r2SCANh predicts that Yb2ScTaO6 [P21/c] has a magnetic moment of 0.00 μB per formula unit.

r2SCAN predicts that rhombohedral Ba3CoFe2O9 [R-3m, rhombohedral] has a magnetic moment of 7.00 μB per formula unit.